Computed values

Formula & Space group & Theory & Result \\
\hline
InSb & - & MACE-MPA-0 (machine-learned potential) & cell volume V (Z = 4) 289.0 Å³ \\
Cs2Sn2Cl3Br3 & No. 99 & DFT-PBE & cell volume V (10 atoms) 381.7 Å³ \\